At the r2SCAN meta-GGA level, Zr8AgAuIn2 (space group C2/m) shows an avg. distance from Ag to its 12 NNs of 3.126 Å and an avg. distance from Au to its 12 NNs of 3.120 Å.